Calculated properties

| crystal | space group | method | result |
|---|---|---|---|
| Hf3NbZn8 | P3m1 | DFT-r2SCAN | per-atom electron population of the occupied Hf(5d) states 3.6; occupied Hf 5d band center relative to the Fermi level -1.82 eV; per-atom electron population of the occupied Nb(4d) states 4.8; occupied Nb 4d band center relative to the Fermi level -1.60 eV; per-atom electron population of the occupied Zn(3d) states 9.9; occupied Zn 3d band center relative to the Fermi level -7.43 eV |
| Ba2In4Sn3Ge | P-4m2 | DFT-r2SCAN | per-atom electron population of the occupied Sn(5s) states 1.4; occupied Sn 5s band center relative to the Fermi level -7.61 eV; per-atom electron population of the occupied Sn(5p) states 2.9; occupied Sn 5p band center relative to the Fermi level -2.94 eV; per-atom electron population of the occupied Ge(4s) states 1.6; occupied Ge 4s band center relative to the Fermi level -7.98 eV |
| Na3Li(NO3)4 | R32 | DFT-r2SCAN | per-atom electron population of the occupied N(2p) states 1.8; occupied N 2p band centre relative to the VBM -7.68 eV; per-atom electron population of the occupied O(2p) states 4.5; occupied O 2p band centre relative to the VBM -3.02 eV |
| C14H21NO4 | P-1 | r2SCAN+rVV10 | per-atom electron population of the occupied N(2p) states 2.6; occupied N 2p band centre relative to the VBM -6.89 eV |
| NH4NaPO3F·H2O | Pc | r2SCAN+rVV10 | per-atom electron population of the occupied P(3p) states 1.1; occupied P 3p band centre relative to the VBM -4.41 eV; per-atom electron population of the occupied O(2p) states 5.1; occupied O 2p band centre relative to the VBM -2.19 eV; per-atom electron population of the occupied N(2p) states 4.2; occupied N 2p band centre relative to the VBM -6.62 eV |
| SmHP4O12 | P-1 | DFT-r2SCAN | per-atom electron population of the occupied Sm(5d) states 1.1; occupied Sm 5d band centre relative to the VBM -3.19 eV; per-atom electron population of the occupied H(1s) states 0.4; occupied H 1s band centre relative to the VBM -7.41 eV; per-atom electron population of the occupied P(3p) states 1.1; occupied P 3p band centre relative to the VBM -5.54 eV |
| BiSn5Se6 | C2/m | r2SCAN+rVV10 | per-atom electron population of the occupied Bi(6s) states 2.0; occupied Bi 6s band center relative to the Fermi level -11.54 eV; per-atom electron population of the occupied Bi(6p) states 2.5; per-atom electron population of the occupied Sn(5s) states 1.9; occupied Sn 5s band center relative to the Fermi level -6.73 eV; per-atom electron population of the occupied Sn(5p) states 1.8 |
| Y2Co3Ru | P63/mmc | DFT-r2SCAN | per-atom electron population of the occupied Y(4d) states 2.3; occupied Y 4d band center relative to the Fermi level -2.36 eV; per-atom electron population of the occupied Co(3d) states 7.7; occupied Co 3d band center relative to the Fermi level -2.39 eV; per-atom electron population of the occupied Ru(4d) states 7.5; occupied Ru 4d band center relative to the Fermi level -2.14 eV |
| Fr2SiP2 | Ibam | r2SCAN+rVV10 | per-atom electron population of the occupied Si(3p) states 2.5; per-atom electron population of the occupied P(3p) states 4.2; occupied P 3p band centre relative to the VBM -2.22 eV |
| Na2YSbTe4 | P2/m | r2SCAN+rVV10 | per-atom electron population of the occupied Y(4d) states 1.8; per-atom electron population of the occupied Sb(5s) states 2.0; occupied Sb 5s band centre relative to the VBM -8.46 eV; per-atom electron population of the occupied Sb(5p) states 2.6; per-atom electron population of the occupied Te(5s) states 1.8; occupied Te 5s band centre relative to the VBM -10.55 eV |
| NiPO4 | C2 | r2SCAN+U | per-atom electron population of the occupied Ni(3d) states 8.0; occupied Ni 3d band center relative to the Fermi level -3.57 eV; per-atom electron population of the occupied P(3p) states 1.0; occupied P 3p band center relative to the Fermi level -5.37 eV; per-atom electron population of the occupied O(2p) states 5.0; occupied O 2p band center relative to the Fermi level -3.24 eV |
| Sr2TcO4 | I4/mmm | DFT-r2SCAN | per-atom electron population of the occupied Tc(4d) states 4.8; occupied Tc 4d band centre relative to the VBM -3.85 eV; per-atom electron population of the occupied O(2p) states 5.1; occupied O 2p band centre relative to the VBM -3.81 eV |
| La6Sn2AsSe3 | C2/m | r2SCAN+rVV10 | per-atom electron population of the occupied La(5d) states 2.0; occupied La 5d band center relative to the Fermi level -2.52 eV; per-atom electron population of the occupied La(4f) states 0.2; occupied La 4f band center relative to the Fermi level -1.87 eV; per-atom electron population of the occupied Sn(5s) states 1.3; occupied Sn 5s band center relative to the Fermi level -6.70 eV |
| Na8Bi2Te | Immm | r2SCAN+rVV10 | per-atom electron population of the occupied Bi(6s) states 1.8; occupied Bi 6s band centre relative to the VBM -9.68 eV; per-atom electron population of the occupied Bi(6p) states 4.7; occupied Bi 6p band centre relative to the VBM -1.04 eV; per-atom electron population of the occupied Te(5s) states 1.8; occupied Te 5s band centre relative to the VBM -10.91 eV |
| Pb2In2Si2O9 | Pna21 | DFT-r2SCAN | per-atom electron population of the occupied In(5p) states 0.7; occupied In 5p band centre relative to the VBM -3.54 eV; per-atom electron population of the occupied Si(3p) states 0.9; occupied Si 3p band centre relative to the VBM -4.42 eV; per-atom electron population of the occupied O(2p) states 5.0; occupied O 2p band centre relative to the VBM -2.58 eV |
| GaF3 (gallium fluoride) | Cmcm | DFT-r2SCAN | per-atom electron population of the occupied Ga(4s) states 0.4; occupied Ga 4s band centre relative to the VBM -5.24 eV; per-atom electron population of the occupied Ga(4p) states 0.6; occupied Ga 4p band centre relative to the VBM -2.96 eV; per-atom electron population of the occupied F(2p) states 5.6; occupied F 2p band centre relative to the VBM -1.42 eV |
| Ba4GaSn3 | Pmm2 | DFT-r2SCAN | per-atom electron population of the occupied Sn(5s) states 1.6; occupied Sn 5s band center relative to the Fermi level -7.00 eV; per-atom electron population of the occupied Sn(5p) states 3.6; occupied Sn 5p band center relative to the Fermi level -1.71 eV |
| Fr2NaVF6 | C2/m | r2SCAN+U | per-atom electron population of the occupied V(3d) states 2.9; occupied V 3d band centre relative to the VBM -2.34 eV; per-atom electron population of the occupied F(2p) states 5.7; occupied F 2p band centre relative to the VBM -4.41 eV |
| In3O3N | R-3m | DFT-r2SCAN | per-atom electron population of the occupied In(5s) states 0.6; occupied In 5s band centre relative to the VBM -5.08 eV; per-atom electron population of the occupied In(5p) states 0.8; occupied In 5p band centre relative to the VBM -3.42 eV; per-atom electron population of the occupied O(2p) states 4.9; occupied O 2p band centre relative to the VBM -2.94 eV |
| RbLaHg2Br8 | P-1 | r2SCAN+rVV10 | per-atom electron population of the occupied Rb(4p) states 6.0; occupied Rb 4p band centre relative to the VBM -9.35 eV; per-atom electron population of the occupied La(5d) states 1.6; per-atom electron population of the occupied La(4f) states 0.2; occupied La 4f band centre relative to the VBM -0.95 eV; per-atom electron population of the occupied Hg(5d) states 9.9 |
| UAl2 | Fd-3m | DFT-r2SCAN | per-atom electron population of the occupied U(6d) states 2.8; occupied U 6d band center relative to the Fermi level -2.32 eV; per-atom electron population of the occupied U(5f) states 3.0; occupied U 5f band center relative to the Fermi level -0.37 eV; per-atom electron population of the occupied Al(3p) states 1.9; occupied Al 3p band center relative to the Fermi level -3.09 eV |
| C2H8ONI | P-1 | r2SCAN+rVV10 | per-atom electron population of the occupied C(2p) states 2.8; occupied C 2p band centre relative to the VBM -6.00 eV; per-atom electron population of the occupied H(1s) states 0.6; occupied H 1s band centre relative to the VBM -6.67 eV; per-atom electron population of the occupied O(2p) states 4.8; occupied O 2p band centre relative to the VBM -4.49 eV |
| La2YInC | P4/mmm | DFT-r2SCAN | per-atom electron population of the occupied In(5p) states 2.5; occupied In 5p band center relative to the Fermi level -0.94 eV; per-atom electron population of the occupied C(2p) states 3.2; occupied C 2p band center relative to the Fermi level -1.73 eV |
| La2FePtSi4 | Amm2 | DFT-r2SCAN | per-atom electron population of the occupied La(5d) states 2.3; occupied La 5d band center relative to the Fermi level -2.64 eV; per-atom electron population of the occupied La(4f) states 0.2; occupied La 4f band center relative to the Fermi level -1.98 eV; per-atom electron population of the occupied Fe(3d) states 6.8; occupied Fe 3d band center relative to the Fermi level -2.12 eV |